Ca$_{2}$ZrPt$_{3}$Si$_{4}$ (space group P$\bar{4}$m2, No. 115) / r2SCAN / volume-normalized absorption cross section of a small nanosphere in water (400–700 nm) 20 μm²/μm³ / volume-normalized absorption cross section of a small nanosphere in water (700–1350 nm) 6.4 μm²/μm³